{"formula": "Fe3Ni", "sg": "P4/mmm", "xc": "DFT (r2SCAN)", "spectral width of the hyperbolic regime [eV]": 0.00, "mean interband ε″ (800–2500 nm)": 27}
{"formula": "junction between Ge and GaPSb (43.75% Sb) on a (110) GaAs substrate", "xc": "HSE06 + spin-orbit coupling", "valence band discontinuity ΔEv (positive if higher in the first layer) [eV]": 0.276, "calculated band gap of the first layer [eV]": 0.711, "calculated band gap of the second layer [eV]": 1.209}